Simulation summary

[SevenNet-l3i5 (machine-learned potential)] As2BaO8Ti (#147): cell volume = 182.6 Å³, number of atoms in the cell = 12